First-principles data

Within DFT-HSE06, In2 Nb1 Rh3 (space group P4/mmm) is found to have a volume of 16.0 Å³ per atom.
Mg1 Ni2 Ta1 (space group P4/mmm) was studied in SevenNet-l3i5 (machine-learned potential), where its volume equals 14.9 Å³ per atom.
Within DFT-PBEsol, C1 Ge6 Si3 (space group R3m) is found to have a volume of 19.7 Å³ per atom.
Within DFT-r2SCAN, Cu3 Ge2 Sc3 Si1 (space group P-62m) is found to have a volume of 15.8 Å³ per atom.
Within DFT-r2SCAN, Cr3 Mo3 Si2 (space group R-3) (+2% uniaxial strain along [1-100]) is found to have a volume of 13.1 Å³ per atom.
Within PET-OMAD-S (machine-learned potential), Ga1 Ta1 W2 (space group P4/mmm) is found to have a volume of 15.8 Å³ per atom.
Ba1 O6 Sn1 Ti2 (space group P4/mmm) was studied in DFT-PBEsol, where its volume equals 12.2 Å³ per atom.
Within DFT-r2SCAN, the random-alloy phase of ZnO0.979Te0.021 (space group P63mc) is found to have a volume of 12.0 Å³ per atom.